DFT-PBEsol run on TaFeIr2 (I-4m2) (remark: not the ground state) finished: single-crystal elastic constant C12 = 252.0 GPa, single-crystal elastic constant C13 = 190.4 GPa, single-crystal elastic constant C33 = 401.7 GPa, single-crystal elastic constant C44 = 198.7 GPa, maximum local spin moment = 0.804 Bohr magnetons, polycrystalline Poisson's ratio ν (Hill average) = 0.261